{"compound": "Fe7Mn6", "space_group": "C2/m, no. 12", "method": "r2SCAN meta-GGA", "incompressibility [GPa]": 105}
{"compound": "CrPSSe3", "space_group": "C2/m, no. 12", "system": "300 K", "method": "r2SCAN+rVV10", "median phonon group velocity (heat-carrying modes, κ_max direction) [km s⁻¹]": 1.9, "median relaxation time of heat-carrying phonons along the highest-κ direction [ps]": 26}
{"compound": "Cu2HfSi4Ti", "space_group": "P4mm, no. 99", "method": "r2SCAN meta-GGA", "imaginary dielectric function ε2 (interband only) at 3 eV": 17, "imaginary dielectric function ε2 (interband only) at 5 eV": 13}
{"compound": "CoCsH6Hg", "space_group": "P312, no. 149", "system": "pressure: 3 GPa", "method": "HSE06 hybrid DFT", "remark": "doubtful", "CBM effective mass [m₀]": 1.36}
{"compound": "BaZnP2O7", "space_group": "P-1", "method": "r2SCAN meta-GGA", "phonon frequency ω of the mode with the highest Raman intensity [cm⁻¹]": 1045, "area percentage of the strongest Raman peak": 15, "absolute Raman scattering efficiency of the strongest line [×10⁻⁹ per cm per sr]": 29, "Raman scattering efficiency integrated over the whole spectrum [×10⁻⁹ per cm per sr]": 190, "average electronic dielectric constant": 2.84}
{"compound": "HfGeS4", "space_group": "Cmc21", "method": "r2SCAN+rVV10 and r2SCAN", "elastic tensor component C11 [GPa]": 142, "elastic tensor component C12 [GPa]": 16.1, "elastic tensor component C13 [GPa]": 16.3, "elastic tensor component C22 [GPa]": 31.8, "elastic tensor component C23 [GPa]": 17.5, "elastic tensor component C33 [GPa]": 77.3}
{"compound": "ClMoO5PRb", "space_group": "P4/nmm, no. 129", "method": "r2SCAN+U", "mass per unit volume [g/cm3]": 3.43}
{"compound": "infinite-layer CuO2Sr", "system": "Ge incorporated on the Cu sublattice, substituted fraction x = 1/8", "method": "vdW-DF3-opt1", "remark": "doubtful: it includes the strain energy of another functional's geometry", "substitution energy [eV]": -1.4}
{"compound": "Zn0.75Mn0.25V2O4", "space_group": "I41/a, no. 88", "system": "substitutionally disordered alloy", "method": "r2SCAN+U", "ΔH_mix [meV/atom]": 1.0, "solid-solution interaction parameter W [eV per shared site]": 0.039, "mass per unit volume [g/cm3]": 5.05, "departure of the cell volume from Vegard's law (positive if larger) [%]": 0.0}
{"compound": "AgNb3O8", "space_group": "Ibam, no. 72", "system": "free carriers (electrons)", "method": "r2SCAN with spin–orbit coupling", "max. power factor/τ (T = 300 K) [×10¹⁰ W/(m K² s)]": 8.5, "max. power factor/τ (T = 600 K) [×10¹⁰ W/(m K² s)]": 18, "max. power factor/τ (T = 900 K) [×10¹⁰ W/(m K² s)]": 24}
{"compound": "sodium hexafluoroiridate(IV) (Na2IrF6)", "space_group": "P42/mnm, no. 136", "system": "193Ir Mössbauer effect", "method": "r2SCAN meta-GGA", "δIS (Ir, rel. to Ir metal) [mm/s]": -1.65}
{"compound": "Sr3SSe2", "space_group": "P-3m1", "method": "DFT (PBEsol)", "incompressibility [GPa]": 48}